r²SCAN+rVV10 predicts that KPrGeSe4 in P21 (remark: 4f levels left out) has a ΔE_hull of 0.0 meV per atom and a ρ_calc of 4.62 g/cm3.